Calculated properties

When the (001) surface of aluminum bismuth arsenide Al₂BiAs in I4̄2d, No. 122 (top layer a half layer of Al, then BiAs, from the bulk band edges) is calculated with HSE06, the surface EA is 3.94 eV.

We ran HSE06+SOC on Mg₀.₅Cd₀.₅Te/MgTe on Cd₀.₁₂₅Mg₀.₈₇₅Te(001) and found that its electron barrier from Mg0.5Cd0.5Te into MgTe is 0.542 eV, its hole barrier from Mg0.5Cd0.5Te into MgTe is 0.367 eV, its calculated Eg(Cd₀.₅Mg₀.₅Te) is 2.085 eV and its calculated Eg(MgTe) is 2.995 eV.